Calculated properties

[r2SCAN meta-GGA] CsRb2AlF6 in R-3m: hull distance = 39 meV per atom, cohesive energy Ec = 4.49 eV per atom, density = 3.72 g/cm^3
[r2SCAN meta-GGA] MgZn2SeO6 in C2/c: hull distance = 79 meV per atom, cohesive energy Ec = 3.94 eV per atom, density = 5.18 g/cm^3
[r2SCAN meta-GGA] ZnTe6O13 in R-3: hull distance = 8 meV per atom, cohesive energy Ec = 3.72 eV per atom, density = 6.00 g/cm^3, spin-orbit-corrected formation energy per atom = -1.103 eV per atom
[r²SCAN+rVV10] C16H12F3NO4S in P-1: hull distance = 284 meV per atom, cohesive energy Ec = 5.07 eV per atom, density = 1.67 g/cm^3
[r²SCAN+rVV10] C14H18N4O3 in P-1: hull distance = 206 meV per atom, cohesive energy Ec = 4.75 eV per atom, density = 1.38 g/cm^3
[r²SCAN+U] KAg2NpCl8 in P-1: hull distance = 38 meV per atom, density = 3.62 g/cm^3
[r2SCAN meta-GGA] NaAlGe2O6 in C2/c: hull distance = 27 meV per atom, cohesive energy Ec = 5.18 eV per atom, density = 3.73 g/cm^3
[r2SCAN meta-GGA] Sr2CuPuS5 in Cmc21: hull distance = 49 meV per atom, cohesive energy Ec = 4.56 eV per atom, density = 5.05 g/cm^3, spin-orbit-corrected formation energy per atom = -1.742 eV per atom
[r²SCAN+U+rVV10] NaPuVCl6 in P-31c: hull distance = 38 meV per atom, density = 3.84 g/cm^3, spin-orbit-corrected formation energy per atom = -2.036 eV per atom
[r2SCAN meta-GGA] Na4BiIn3S8 in R-3m: hull distance = 15 meV per atom, cohesive energy Ec = 3.37 eV per atom, density = 4.30 g/cm^3, spin-orbit-corrected formation energy per atom = -1.011 eV per atom
[r2SCAN meta-GGA] Cs3Mn2H9 in P63/mmc: hull distance = 0.0 meV per atom, cohesive energy Ec = 2.33 eV per atom, density = 3.13 g/cm^3
[r²SCAN+U] CrSiO3 in C2/c: hull distance = 110 meV per atom, density = 3.69 g/cm^3
[r²SCAN+rVV10] Tl2InPaCl8 in P2/m: hull distance = 100 meV per atom, cohesive energy Ec = 3.67 eV per atom, density = 4.41 g/cm^3, spin-orbit-corrected formation energy per atom = -1.591 eV per atom
[r2SCAN meta-GGA] LiTl2GaF6 in Fm-3m: hull distance = 10 meV per atom, cohesive energy Ec = 4.00 eV per atom, density = 7.20 g/cm^3, spin-orbit-corrected formation energy per atom = -2.570 eV per atom
[r2SCAN meta-GGA] La3AuO6 in P2/m: hull distance = 0.0 meV per atom, cohesive energy Ec = 6.14 eV per atom, density = 7.59 g/cm^3, spin-orbit-corrected formation energy per atom = -2.928 eV per atom
[r²SCAN+rVV10] C18H19N in C2: hull distance = 145 meV per atom, cohesive energy Ec = 4.97 eV per atom, density = 1.25 g/cm^3
[r²SCAN+rVV10] Rb2AgAs3Se6 in P21/c: hull distance = 0.0 meV per atom, cohesive energy Ec = 3.06 eV per atom, density = 4.64 g/cm^3
[r²SCAN+rVV10] K2Pu3Cl8 in C2/m: hull distance = 65 meV per atom, cohesive energy Ec = 4.06 eV per atom, density = 4.60 g/cm^3, spin-orbit-corrected formation energy per atom = -2.208 eV per atom
[r2SCAN meta-GGA] RaIn2O4 in P21/m: hull distance = 0.0 meV per atom, cohesive energy Ec = 4.63 eV per atom, density = 7.57 g/cm^3, spin-orbit-corrected formation energy per atom = -2.110 eV per atom
[r²SCAN+rVV10] Cs2PO4 in P21/m: hull distance = 120 meV per atom, cohesive energy Ec = 4.53 eV per atom, density = 3.89 g/cm^3
[r²SCAN+rVV10] Li2TlI2Br in P-4m2: hull distance = 24 meV per atom, cohesive energy Ec = 2.91 eV per atom, density = 4.93 g/cm^3, spin-orbit-corrected formation energy per atom = -1.214 eV per atom
[r²SCAN+rVV10] LiBeInBr4 in P21/m: hull distance = 34 meV per atom, cohesive energy Ec = 3.18 eV per atom, density = 4.02 g/cm^3
[r²SCAN+rVV10] C10H6Br2Cl4CuN2 in C2/c: hull distance = 255 meV per atom, cohesive energy Ec = 4.63 eV per atom, density = 2.35 g/cm^3
[r²SCAN+rVV10] Cs3PuSb2Te6 in C2/m: hull distance = 19 meV per atom, cohesive energy Ec = 3.12 eV per atom, density = 5.76 g/cm^3, spin-orbit-corrected formation energy per atom = -0.883 eV per atom
[r²SCAN+rVV10] YAgTe2 in R-3m: hull distance = 155 meV per atom, cohesive energy Ec = 4.06 eV per atom, density = 5.11 g/cm^3, spin-orbit-corrected formation energy per atom = -0.919 eV per atom [experiment: YAgTe2 (trigonal, CuScS2 type, P3m1): density 6.6 g/cm³ (X-ray)]
[r²SCAN+rVV10] Ca2ZnBiSb in Cmc21: hull distance = 0.0 meV per atom, cohesive energy Ec = 3.17 eV per atom, density = 5.59 g/cm^3, spin-orbit-corrected formation energy per atom = -0.864 eV per atom
[r2SCAN meta-GGA] LaSbO4 in I41/a: hull distance = 52 meV per atom, cohesive energy Ec = 5.50 eV per atom, density = 6.25 g/cm^3, spin-orbit-corrected formation energy per atom = -2.523 eV per atom
[r²SCAN+U+rVV10] Fe2RhCl8 in Cm: hull distance = 110 meV per atom, density = 3.04 g/cm^3
[r²SCAN+U] Rb2LiPuBr6 in P21/c: hull distance = 18 meV per atom, density = 4.42 g/cm^3
[r²SCAN+rVV10] Cs2SrH2F2 in I4/mmm: hull distance = 66 meV per atom, cohesive energy Ec = 3.36 eV per atom, density = 3.94 g/cm^3
[r²SCAN+rVV10] PbIn2SnCl6 in R3: hull distance = 63 meV per atom, cohesive energy Ec = 3.14 eV per atom, density = 4.38 g/cm^3, spin-orbit-corrected formation energy per atom = -1.130 eV per atom
[r²SCAN+rVV10] ordered Cs0.6Li0.4Br in Imm2: hull distance = 0.0 meV per atom, cohesive energy Ec = 3.23 eV per atom, density = 4.09 g/cm^3